First-principles data

- orthorhombic PrScO3: r2SCAN+rVV10 cell volume V (Z = 4) 260.8 Å³, volume per atom 13.04 Å³
- Mn3Au11 in C2/m: r²SCAN cell volume V (Z = 2) 477.1 Å³, volume per atom 17.04 Å³
- Sr2Ni6Sn in C2/m: HSE06 cell volume V (Z = 2) 301.7 Å³
- AlGa2PAs2 in I-4m2: PBEsol cell volume V (12 atoms) 262.1 Å³
- V3Al in I4/m: r²SCAN cell volume V 569.2 Å³, number of atoms in the cell 40
- Th3Pd5 in P-62m: r2SCAN+rVV10 cell volume V (8 atoms) 172.6 Å³, volume per atom 21.58 Å³
- Cd4MgSe2Te3 in Imm2: r²SCAN cell volume V (20 atoms) 645.5 Å³
- C19H8AuCl10Tl in P-1: r2SCAN+rVV10 cell volume V (78 atoms) 1167 Å³
- Pd5InAs in P4/mmm: r²SCAN cell volume V (7 atoms) 113.1 Å³
- Sc4Ag3Zn3 in P4/mmm: r²SCAN cell volume V (10 atoms) 184.5 Å³, volume per atom 18.45 Å³
- NiSn3Sb in P4_2/mnm: PBE cell volume V 472.8 Å³, number of atoms in the cell 20, volume per atom 23.64 Å³
- Ru2SiO7 in C2221: r2SCAN+rVV10 cell volume V 446.0 Å³, number of formula units Z 4, volume per atom 11.15 Å³